formula; symmetry; system; method; result
cubic Rb2SeCl6; Fm-3m, #225; -; DFT-r2SCAN; "elastic stiffness constant C44 10.66 GPa; Poisson's ratio from the Hill-averaged bulk and shear moduli 0.261; polycrystalline longitudinal sound velocity 2.994 km/s; polycrystalline transverse sound velocity 1.703 km/s; Debye temperature from elastic wave velocities 185.1 K"
KLiGa2S4; I-4; -; PET-OMAD-S (machine-learned potential); "elastic stiffness constant C44 16.91 GPa; Poisson's ratio from the Hill-averaged bulk and shear moduli 0.329; polycrystalline longitudinal sound velocity 4.024 km/s; polycrystalline transverse sound velocity 2.031 km/s; Debye temperature from elastic wave velocities 240.2 K"
trigonal CsKNaP; P-3m1, #164; -; MACE-MPA-0 (machine-learned potential); "elastic stiffness constant C44 6.61 GPa; Poisson's ratio from the Hill-averaged bulk and shear moduli 0.235; polycrystalline longitudinal sound velocity 3.127 km/s; polycrystalline transverse sound velocity 1.840 km/s; Debye temperature from elastic wave velocities 184.0 K"
tetragonal TiNbAl2; P4/mmm, #123; 2 + 2 superlattice; BEEF-vdW; elastic stiffness constant C44 112.1 GPa
trigonal BaCaAg2As2; P-3m1, #164; -; LDA+SOC; "elastic stiffness constant C44 34.35 GPa; Poisson's ratio from the Hill-averaged bulk and shear moduli 0.261; polycrystalline longitudinal sound velocity 4.143 km/s; polycrystalline transverse sound velocity 2.357 km/s; Debye temperature from elastic wave velocities 274.3 K"
rhombohedral GaAl3P3As; R3m, #160; -; MACE-MPA-0 (machine-learned potential); "elastic stiffness constant C44 37.10 GPa; Poisson's ratio from the Hill-averaged bulk and shear moduli 0.295; empirical Vickers hardness estimate 6.446 GPa; polycrystalline longitudinal sound velocity 6.893 km/s; polycrystalline transverse sound velocity 3.715 km/s; Debye temperature from elastic wave velocities 444.9 K"
tetragonal ZnGa6SnN8; P-42m, #111; -; PET-OMat-S (machine-learned potential); "elastic stiffness constant C44 129.4 GPa; Poisson's ratio from the Hill-averaged bulk and shear moduli 0.247; polycrystalline longitudinal sound velocity 6.808 km/s; polycrystalline transverse sound velocity 3.947 km/s; Debye temperature from elastic wave velocities 564.6 K"
Y4CGa2; I4/mmm; -; DFT-r2SCAN; "elastic stiffness constant C44 17.71 GPa; Poisson's ratio from the Hill-averaged bulk and shear moduli 0.300; polycrystalline longitudinal sound velocity 4.728 km/s; polycrystalline transverse sound velocity 2.526 km/s; Debye temperature from elastic wave velocities 290.9 K"